DFT results

When defect chalcopyrite In<sub>2</sub>HgTe<sub>4</sub> is calculated with PBEsol+D3, the unit cell volume is 465.9 Å³ and the number of atoms in the cell is 14. We ran PET-OMAD-S (machine-learned potential) on the Pd-Mg-Al compound Pd<sub>2</sub>MgAl (space group P4/mmm, No. 123) and found that its unit cell volume (4 atoms) is 58.62 Å³.